According to PBE, tetragonal CsAuBr₃ has a unit cell volume (20 atoms) of 744.4 Å³.
At the PBE level, Li2Cu2HfS4 (space group P222) shows a unit cell volume of 178.9 Å³, a number of formula units Z of 1 and a volume per atom of 19.88 Å³.